{"compound": "HfCl3", "space_group": "P63/mcm", "method": "r2SCAN+rVV10", "convex hull distance ΔE_hull [meV per atom]": 38, "DOS(EF) [per eV per atom]": 0.10, "unrenormalized Sommerfeld coefficient γ0 [mJ/(mol K²)]": 0.96, "density [g/cm³]": 4.61, "ΔEf with SOC [eV atom⁻¹]": -2.022, "observed": "HfCl3 (phase not stated): formation enthalpy = -778 kJ/mol"}
{"compound": "ScPdPt", "space_group": "#194", "method": "r²SCAN", "convex hull distance ΔE_hull [meV per atom]": 27, "cohesive energy [eV atom⁻¹]": 5.66, "DOS(EF) [per eV per atom]": 0.36, "unrenormalized Sommerfeld coefficient γ0 [mJ/(mol K²)]": 2.52, "density [g/cm³]": 11.74, "ΔEf with SOC [eV atom⁻¹]": -1.037}
{"compound": "CoNi14Cu", "space_group": "#38", "method": "r²SCAN", "convex hull distance ΔE_hull [meV per atom]": 37, "cohesive energy [eV atom⁻¹]": 4.58, "DOS(EF) [per eV per atom]": 1.14, "unrenormalized Sommerfeld coefficient γ0 [mJ/(mol K²)]": 42.9, "density [g/cm³]": 9.23}
{"compound": "RhP2", "space_group": "Pnnm", "method": "r²SCAN", "convex hull distance ΔE_hull [meV per atom]": 62, "cohesive energy [eV atom⁻¹]": 4.75, "DOS(EF) [per eV per atom]": 0.29, "unrenormalized Sommerfeld coefficient γ0 [mJ/(mol K²)]": 2.04, "density [g/cm³]": 5.98, "observed": "RhP2 (arsenopyrite, P21/c): density = 6.12 g/cm³ (298 K)"}
{"compound": "full-Heusler Fe2NbGa", "space_group": "Fm-3m", "method": "r²SCAN", "convex hull distance ΔE_hull [meV per atom]": 91, "cohesive energy [eV atom⁻¹]": 4.79, "DOS(EF) [per eV per atom]": 0.39, "unrenormalized Sommerfeld coefficient γ0 [mJ/(mol K²)]": 3.68, "density [g/cm³]": 8.42}
{"compound": "Zr2Ni9Zn", "space_group": "#123", "method": "r²SCAN", "convex hull distance ΔE_hull [meV per atom]": 37, "cohesive energy [eV atom⁻¹]": 4.87, "DOS(EF) [per eV per atom]": 0.42, "unrenormalized Sommerfeld coefficient γ0 [mJ/(mol K²)]": 11.8, "density [g/cm³]": 8.79}
{"compound": "Y3CoAl", "space_group": "#12", "method": "r²SCAN", "convex hull distance ΔE_hull [meV per atom]": 90, "cohesive energy [eV atom⁻¹]": 4.31, "DOS(EF) [per eV per atom]": 0.67, "unrenormalized Sommerfeld coefficient γ0 [mJ/(mol K²)]": 7.95, "density [g/cm³]": 4.72}
{"compound": "RbK2ZnF6", "space_group": "#14", "method": "r²SCAN", "convex hull distance ΔE_hull [meV per atom]": 28, "cohesive energy [eV atom⁻¹]": 3.52, "DOS(EF) [per eV per atom]": 0.72, "unrenormalized Sommerfeld coefficient γ0 [mJ/(mol K²)]": 16.9, "density [g/cm³]": 3.32}
{"compound": "Sr5SnSi2", "space_group": "#140", "method": "r²SCAN", "convex hull distance ΔE_hull [meV per atom]": 0.0, "cohesive energy [eV atom⁻¹]": 3.32, "DOS(EF) [per eV per atom]": 0.15, "unrenormalized Sommerfeld coefficient γ0 [mJ/(mol K²)]": 2.88, "density [g/cm³]": 3.73, "ΔEf with SOC [eV atom⁻¹]": -0.622}
{"compound": "Ca3PdAg3", "space_group": "#12", "method": "r²SCAN", "convex hull distance ΔE_hull [meV per atom]": 32, "cohesive energy [eV atom⁻¹]": 3.09, "DOS(EF) [per eV per atom]": 0.39, "unrenormalized Sommerfeld coefficient γ0 [mJ/(mol K²)]": 6.44, "density [g/cm³]": 5.34}
{"compound": "LaSc4Se6", "space_group": "#63", "method": "r²SCAN", "convex hull distance ΔE_hull [meV per atom]": 18, "cohesive energy [eV atom⁻¹]": 5.19, "DOS(EF) [per eV per atom]": 0.41, "unrenormalized Sommerfeld coefficient γ0 [mJ/(mol K²)]": 10.6, "density [g/cm³]": 5.27}
{"compound": "RbPu2Br5", "space_group": "#140", "method": "r2SCAN+rVV10", "convex hull distance ΔE_hull [meV per atom]": 0.0, "cohesive energy [eV atom⁻¹]": 3.86, "DOS(EF) [per eV per atom]": 0.84, "unrenormalized Sommerfeld coefficient γ0 [mJ/(mol K²)]": 15.76, "density [g/cm³]": 6.65, "ΔEf with SOC [eV atom⁻¹]": -1.839}
{"compound": "YSc2MgCu4", "space_group": "#166", "method": "r²SCAN", "convex hull distance ΔE_hull [meV per atom]": 52, "cohesive energy [eV atom⁻¹]": 3.87, "DOS(EF) [per eV per atom]": 0.60, "unrenormalized Sommerfeld coefficient γ0 [mJ/(mol K²)]": 11.36, "density [g/cm³]": 5.38}
{"compound": "Zr2Ni5Ir", "space_group": "#55", "method": "r²SCAN", "convex hull distance ΔE_hull [meV per atom]": 13, "cohesive energy [eV atom⁻¹]": 5.71, "DOS(EF) [per eV per atom]": 0.50, "unrenormalized Sommerfeld coefficient γ0 [mJ/(mol K²)]": 9.52, "density [g/cm³]": 10.4, "ΔEf with SOC [eV atom⁻¹]": -0.485}
{"compound": "LaPd2Bi", "space_group": "#194", "method": "r²SCAN", "convex hull distance ΔE_hull [meV per atom]": 85, "cohesive energy [eV atom⁻¹]": 4.40, "DOS(EF) [per eV per atom]": 0.44, "unrenormalized Sommerfeld coefficient γ0 [mJ/(mol K²)]": 4.16, "density [g/cm³]": 10.13, "ΔEf with SOC [eV atom⁻¹]": -0.770}
{"compound": "Zr2Co5AlB2", "space_group": "#127", "method": "r²SCAN", "convex hull distance ΔE_hull [meV per atom]": 22, "cohesive energy [eV atom⁻¹]": 5.60, "DOS(EF) [per eV per atom]": 0.33, "unrenormalized Sommerfeld coefficient γ0 [mJ/(mol K²)]": 7.7, "density [g/cm³]": 7.60}
{"compound": "Ba2Mn3Bi2O2", "space_group": "I4/mmm", "method": "r²SCAN", "convex hull distance ΔE_hull [meV per atom]": 34, "cohesive energy [eV atom⁻¹]": 4.04, "DOS(EF) [per eV per atom]": 0.09, "unrenormalized Sommerfeld coefficient γ0 [mJ/(mol K²)]": 1.98, "density [g/cm³]": 7.19, "ΔEf with SOC [eV atom⁻¹]": -1.352}
{"compound": "Zn12Al17", "space_group": "#217", "method": "r²SCAN", "convex hull distance ΔE_hull [meV per atom]": 61, "cohesive energy [eV atom⁻¹]": 2.65, "DOS(EF) [per eV per atom]": 0.30, "unrenormalized Sommerfeld coefficient γ0 [mJ/(mol K²)]": 20.3, "density [g/cm³]": 4.59}
{"compound": "ScZr3Al8", "space_group": "#156", "method": "r²SCAN", "convex hull distance ΔE_hull [meV per atom]": 6, "cohesive energy [eV atom⁻¹]": 4.73, "DOS(EF) [per eV per atom]": 0.45, "unrenormalized Sommerfeld coefficient γ0 [mJ/(mol K²)]": 12.7, "density [g/cm³]": 4.19}
{"compound": "TbCuSi", "space_group": "#194", "method": "r²SCAN", "convex hull distance ΔE_hull [meV per atom]": 0.0, "DOS(EF) [per eV per atom]": 0.39, "unrenormalized Sommerfeld coefficient γ0 [mJ/(mol K²)]": 2.73, "density [g/cm³]": 7.43}
{"compound": "HfNi5Sb", "space_group": "#123", "method": "r²SCAN", "convex hull distance ΔE_hull [meV per atom]": 112, "cohesive energy [eV atom⁻¹]": 4.84, "DOS(EF) [per eV per atom]": 0.49, "unrenormalized Sommerfeld coefficient γ0 [mJ/(mol K²)]": 8.05, "density [g/cm³]": 10.05, "ΔEf with SOC [eV atom⁻¹]": -0.249}
{"compound": "Ca8Au3As2", "space_group": "#65", "method": "r²SCAN", "convex hull distance ΔE_hull [meV per atom]": 77, "cohesive energy [eV atom⁻¹]": 3.41, "DOS(EF) [per eV per atom]": 0.48, "unrenormalized Sommerfeld coefficient γ0 [mJ/(mol K²)]": 14.8, "density [g/cm³]": 4.85, "ΔEf with SOC [eV atom⁻¹]": -0.906}
{"compound": "Pd3SnTe", "space_group": "#26", "method": "r²SCAN", "convex hull distance ΔE_hull [meV per atom]": 91, "cohesive energy [eV atom⁻¹]": 3.94, "DOS(EF) [per eV per atom]": 0.45, "unrenormalized Sommerfeld coefficient γ0 [mJ/(mol K²)]": 5.30, "density [g/cm³]": 9.30, "ΔEf with SOC [eV atom⁻¹]": -0.366}
{"compound": "In4SnGeS8", "space_group": "#160", "method": "r2SCAN+rVV10", "convex hull distance ΔE_hull [meV per atom]": 108, "cohesive energy [eV atom⁻¹]": 3.62, "DOS(EF) [per eV per atom]": 0.17, "unrenormalized Sommerfeld coefficient γ0 [mJ/(mol K²)]": 5.6, "density [g/cm³]": 4.45, "ΔEf with SOC [eV atom⁻¹]": -0.560}
{"compound": "VGa", "space_group": "#123", "method": "r²SCAN", "convex hull distance ΔE_hull [meV per atom]": 0.0, "cohesive energy [eV atom⁻¹]": 4.06, "DOS(EF) [per eV per atom]": 0.50, "unrenormalized Sommerfeld coefficient γ0 [mJ/(mol K²)]": 2.38, "density [g/cm³]": 6.98}
{"compound": "YRh5As2", "space_group": "#71", "method": "r²SCAN", "convex hull distance ΔE_hull [meV per atom]": 35, "cohesive energy [eV atom⁻¹]": 5.31, "DOS(EF) [per eV per atom]": 0.63, "unrenormalized Sommerfeld coefficient γ0 [mJ/(mol K²)]": 11.92, "density [g/cm³]": 9.67}
{"compound": "Rb4Hg2O", "space_group": "#12", "method": "r²SCAN", "convex hull distance ΔE_hull [meV per atom]": 36, "cohesive energy [eV atom⁻¹]": 1.53, "DOS(EF) [per eV per atom]": 0.27, "unrenormalized Sommerfeld coefficient γ0 [mJ/(mol K²)]": 4.41, "density [g/cm³]": 4.66, "ΔEf with SOC [eV atom⁻¹]": -0.568}
{"compound": "La2YPt2", "space_group": "#127", "method": "r²SCAN", "convex hull distance ΔE_hull [meV per atom]": 54, "cohesive energy [eV atom⁻¹]": 5.71, "DOS(EF) [per eV per atom]": 1.06, "unrenormalized Sommerfeld coefficient γ0 [mJ/(mol K²)]": 12.50, "density [g/cm³]": 9.61, "ΔEf with SOC [eV atom⁻¹]": -1.020}
{"compound": "Sc3Pt4In4", "space_group": "#71", "method": "r²SCAN", "convex hull distance ΔE_hull [meV per atom]": 73, "cohesive energy [eV atom⁻¹]": 4.93, "DOS(EF) [per eV per atom]": 0.34, "unrenormalized Sommerfeld coefficient γ0 [mJ/(mol K²)]": 8.8, "density [g/cm³]": 10.51, "ΔEf with SOC [eV atom⁻¹]": -0.877}
{"compound": "Sc3ON2", "space_group": "Immm", "method": "r²SCAN", "convex hull distance ΔE_hull [meV per atom]": 0.0, "cohesive energy [eV atom⁻¹]": 6.69, "DOS(EF) [per eV per atom]": 0.20, "unrenormalized Sommerfeld coefficient γ0 [mJ/(mol K²)]": 2.88, "density [g/cm³]": 4.42}
{"compound": "Sc3Zn7Ga4", "space_group": "C2/m", "method": "r²SCAN", "convex hull distance ΔE_hull [meV per atom]": 7, "cohesive energy [eV atom⁻¹]": 2.82, "DOS(EF) [per eV per atom]": 0.30, "unrenormalized Sommerfeld coefficient γ0 [mJ/(mol K²)]": 9.8, "density [g/cm³]": 6.36}
{"compound": "MnFe", "space_group": "P4/nmm", "method": "r²SCAN", "convex hull distance ΔE_hull [meV per atom]": 82, "cohesive energy [eV atom⁻¹]": 3.87, "DOS(EF) [per eV per atom]": 0.58, "unrenormalized Sommerfeld coefficient γ0 [mJ/(mol K²)]": 2.74, "density [g/cm³]": 7.01}